First-principles data

Q: What does PET-MAD-S 1.6 (machine-learned potential) give for GeHfPdSi (Pmn2<sub>1</sub>)?
A: The lowest q = 0 optical phonon frequency ν<sub>opt</sub> (minus sign if imaginary) is 70.67 cm⁻¹.